crystal	space group	case	method	remark	result	measured
(021) CuS₅Sn₂Ti surface	Cmc2₁	top layer S, then Sn	r2SCAN+rVV10	-	workfunction 4.5 eV	-
GeSe₂ (germanium(IV) selenide)	Ibam	-	r2SCAN+rVV10	-	formation energy per atom -0.3 eV atom⁻¹	GeSe2 (phase not stated): formation enthalpy -93.2 kJ/mol (298.15 K)
rock-salt GaN	Fm-3m	+3% biaxial strain in the (110) plane	DFT-LDA	-	lowest Γ-point phonon frequency excluding acoustic modes (imaginary reported as negative) -52.05 cm-1	-
LaSbSc	P4/nmm	121Sb Mössbauer spectrum	r2SCAN+rVV10	-	isomer shift (IS) at the Sb site relative to InSb 1.70 mm/s; quadrupolar coupling constant at the Sb nucleus -1.81 mm/s; electric field gradient V_zz at Sb 4.14 ×10²¹ V/m²; η_Q(Sb) 0.00	-
interface between Pt (111) and polar orthorhombic hafnia-structured ZrO₂ (210)	-	-	r2SCAN+rVV10	-	interfacial separation 2.00 angstrom	-
SnO (001) on Ba₂SnO₄ (001)	-	-	r2SCAN+rVV10	-	work of separation (WoS) 0.28 J/m2; minimum distance across the interface d_min 3.64 angstrom; interface dipole Δ 0.42 eV	-
GeS2	Ibam	-	r2SCAN+rVV10	-	electric field gradient V_zz at Ge -2.32 ×10²¹ V/m²; η_Q(Ge) 0.82; Ge quadrupolar coupling constant C_Q (absolute value) 11.0 MHz; frequency of the uppermost Ge NQR line 1.72 MHz; electric field gradient V_zz at S -17.3 ×10²¹ V/m²; η_Q(S) 0.58	-
Ca₂Ge₃O₈	C2/m	V_Ca defect	r2SCAN with HSE06 band edges	further charges may be stable	spectral width of the emission at T = 300 K (e⁻ capture, initial q = -1) 0.73 eV	-